r2SCAN+U+rVV10 gives RbNa<sub>2</sub>VCl<sub>6</sub> (R3) an electron mass m* in the basal (ab) plane of 11 m_0 and an electron effective mass m<sub>e</sub>* along the c direction of 10 m_0.
DFT-r2SCAN predicts that ZnTiWO6 (P-31c) has an electron mass m* in the basal (ab) plane of 1.5 m_0 and an electron effective mass m<sub>e</sub>* along the c direction of 2.6 m_0.
r2SCAN+U predicts that Ba<sub>2</sub>CrO<sub>3</sub>F (P4/nmm) has an electron mass m* in the basal (ab) plane of 10 m_0 and an electron effective mass m<sub>e</sub>* along the c direction of 18 m_0.
r2SCAN+rVV10 gives Ca<sub>2</sub>MgSn<sub>3</sub>Te<sub>6</sub> (C2/m) an electron effective mass m<sub>e</sub>* along the c direction of 0.27 m_0, an electron effective mass m<sub>e</sub>* along the b direction of 0.46 m_0 and an effective electron mass along a* of 2.1 m_0.
DFT-r2SCAN predicts that Li2CuBr2Cl (Cmc21) has an electron effective mass m<sub>e</sub>* along the c direction of 0.38 m_0, an electron effective mass m<sub>e</sub>* along the b direction of 0.41 m_0 and a m<sub>e</sub>* along a of 0.42 m_0.
DFT-r2SCAN predicts that GdNpO<sub>4</sub> (P4/mmm) has an electron mass m* in the basal (ab) plane of 1.5 m_0 and an electron effective mass m<sub>e</sub>* along the c direction of 22 m_0.
DFT-r2SCAN gives Li<sub>2</sub>Ba<sub>3</sub>V<sub>2</sub>O<sub>7</sub>Cl<sub>4</sub> (C2/m) a m<sub>e</sub>* along a of 4.9 m_0 and an electron effective mass m<sub>e</sub>* along the b direction of 11 m_0.
r2SCAN+rVV10 predicts that Ba<sub>3</sub>Ga<sub>2</sub>Se<sub>6</sub> (C2/c) has an electron effective mass m<sub>e</sub>* along the b direction of 0.54 m_0, an electron effective mass along a direction 13° from [101] of 0.64 m_0 and an electron effective mass along a direction 13° from [10−1] of 2.2 m_0.
r2SCAN+rVV10 gives Cs2NaCaCl5 (Cmc21) a m<sub>e</sub>* along a of 0.44 m_0, an electron effective mass m<sub>e</sub>* along the c direction of 0.72 m_0 and an electron effective mass m<sub>e</sub>* along the b direction of 0.96 m_0.
r2SCAN+U gives RaVSi<sub>2</sub>O<sub>7</sub> (I4/mmm) an electron mass m* in the basal (ab) plane of 25 m_0 and an electron effective mass m<sub>e</sub>* along the c direction of 18 m_0.
DFT-r2SCAN predicts that Ca<sub>5</sub>Ge<sub>2</sub>N<sub>6</sub> (C2/m) has a conduction-band effective mass 25° off the bc-plane normal of 0.32 m_0, an electron effective mass m<sub>e</sub>* along the b direction of 0.37 m_0 and a conduction-band effective mass along the [10−1] axis of 0.39 m_0.
r2SCAN+rVV10 gives BaAl2Br8 (P2/c) an electron effective mass along a direction 3° from [001] of 0.34 m_0, an electron effective mass m<sub>e</sub>* along the b direction of 0.50 m_0 and a conduction-band effective mass 3° off the bc-plane normal of 0.89 m_0.
r2SCAN+rVV10 gives Na<sub>3</sub>RuBr<sub>7</sub> (Cm) a m<sub>e</sub>* along a of 2.1 m_0 and an electron effective mass m<sub>e</sub>* along the b direction of 4.2 m_0.
r2SCAN+rVV10 gives C<sub>16</sub>H<sub>16</sub>ClN<sub>3</sub>O<sub>4</sub> (P-1) an electron effective mass along a direction 22° from [111] of 26 m_0.
DFT-r2SCAN predicts that Mg<sub>4</sub>As<sub>2</sub>O (I4/mmm) has an electron mass m* in the basal (ab) plane of 0.35 m_0 and an electron effective mass m<sub>e</sub>* along the c direction of 0.25 m_0.
r2SCAN+rVV10 predicts that AuS<sub>2</sub>Br<sub>2</sub> (P-1) has an electron effective mass at 19° from the normal to the ab plane of 0.52 m_0, an electron effective mass along a direction 16° from [1−10] of 1.1 m_0 and an electron effective mass along a direction 12° from [110] of 9.4 m_0.